Formula	Space group	Functional	γ [mJ/(mol K²)]
Sc3O2S2	R-3m	PBEsol with the coupling to phonons	16.29
LaRhPdGe2	P4/nmm	PBEsol with the coupling to phonons	12.57